Simulation summary

DFT-r2SCAN gives hexagonal Ag<sub>6</sub>InSb (space group P-6m2, No. 187) an electric field gradient (EFG) V<sub>zz</sub> at indium nuclei of 0.19 ×10²¹ V/m², a η of the EFG at In of 0.00, an abs(C<sub>Q</sub>) for In of 3.52 MHz, a frequency of the uppermost In NQR line of 0.586 MHz, an electric field gradient (EFG) V<sub>zz</sub> at antimony nuclei of -6.00 ×10²¹ V/m² and a η of the EFG at Sb of 0.00.
DFT-r2SCAN predicts that tetragonal Mg<sub>4</sub>TiIn<sub>5</sub> (space group P4/mmm, No. 123) has an electric field gradient (EFG) V<sub>zz</sub> at titanium nuclei of -2.37 ×10²¹ V/m², a η of the EFG at Ti of 0.04, an abs(C<sub>Q</sub>) for Ti of 14.1 MHz and a frequency of the uppermost Ti NQR line of 3.03 MHz.